formula, symmetry, functional, film extinction coefficient at 248 nm, film n at 248 nm
Li3Pb2Lu3Te8, R-3m, "r²SCAN+rVV10 with the gap of HSE06, with independent particles", 2.02, 2.56